tetragonal barium titanate (P4mm, No. 99), uniaxial ε_[001] = -4.5%, ε_⊥ = 0 / DFT-PBE / calculated electronic band gap 1.8 eV; vs measured: unstrained BaTiO3 (P4mm): band gap = 3.4 eV (bulk)
ReLi₂O₃ (C2/m, No. 12) / DFT-r2SCAN / ρ 7.86 g/cc / energy above the lowest-energy combination of other phases 8 meV atom⁻¹